First-principles data

| Compound | Symmetry | Case | Theory | Remark | Result |
|---|---|---|---|---|---|
| Sr2TbAlSe5 | Cmc21 | erbium-for-terbium substitution (Er(Tb)), in the growth that favours it most | r2SCAN+rVV10 with HSE06 band edges | - | E_form (E_F at midgap) 0.01 eV |
| BaZn3Ga2 | C2/m | - | r2SCAN | - | real part of the relative permittivity at 633 nm 2.6; imaginary permittivity ε″ at 633 nm 33 |
| RbSrCl3 | Pnma | valence-band holes | r2SCAN + SOC | The holes are so heavy that they may hop rather than move in bands, which the calculation assumes | S at carrier concentration 1e+18 cm⁻³ and T = 600 K 859 μV K⁻¹; S at carrier concentration 1e+19 cm⁻³ and T = 600 K 661 μV K⁻¹; S at carrier concentration 1e+20 cm⁻³ and T = 600 K 463 μV K⁻¹; S at carrier concentration 1e+21 cm⁻³ and T = 600 K 271 μV K⁻¹ |
| CaAgP | P-62m | silicon-for-phosphorus substitution (Si(P)), site 1a at 0 0 0 | HSE06 | - | acceptor level (1−/0) above E_v 0.02 eV; acceptor level (1−/0) below E_c 0.13 eV |
| HfZr3O8 | P1 | - | PBEsol | - | bulk modulus B 212 GPa |
| TlCr3S5 | C2/m | - | r2SCAN | without LO-TO splitting | top zone-centre optical mode 377 cm⁻¹ |
| Ga4AlIn5P4Sb6 | Cm | - | evGW0@r2SCAN | - | calculated bandgap energy 0.75 eV |
| ZrOF2 | Pca21 | - | r2SCAN+rVV10 and r2SCAN | - | Fröhlich coupling constant α for electrons 6.96; Frohlich coupling strength for holes 6.57; mean longitudinal optical phonon energy 66 meV |
| Zr3Ni4Bi2Sb2 | I-42m | - | r2SCAN | - | mean on-site interatomic force constant (IFC) for Zr 184 N/m; mean on-site interatomic force constant (IFC) for Ni 135 N/m; mean on-site interatomic force constant (IFC) for Bi 153 N/m; mean on-site interatomic force constant (IFC) for Sb 169 N/m |
| Gd4Hf3O12 | P-1 | - | r2SCAN | - | second-order elastic constant C11 293 GPa; second-order elastic constant C12 134 GPa; second-order elastic constant C13 124 GPa; second-order elastic constant C22 246 GPa; second-order elastic constant C23 121 GPa; second-order elastic constant C33 253 GPa |
| Mg2ZnN2 | I4/mmm | n-type carriers | HSE06 + SOC | - | S at carrier concentration 1e+18 cm⁻³ and T = 600 K -601 μV K⁻¹; S at carrier concentration 1e+19 cm⁻³ and T = 600 K -404 μV K⁻¹; S at carrier concentration 1e+20 cm⁻³ and T = 600 K -214 μV K⁻¹; S at carrier concentration 1e+21 cm⁻³ and T = 600 K -74 μV K⁻¹ |
| Zr9Mo4O3 | P63/mmc | at 600 K | r2SCAN | metallic, and in good metals electrons carry most of the heat; the lattice part leaves out scattering by electrons, so may be too high | a-axis lattice thermal conductivity 4.4 W/m-K; lattice thermal conductivity along [010] 4.4 W/m-K; lattice thermal conductivity along the c axis 5.9 W/m-K |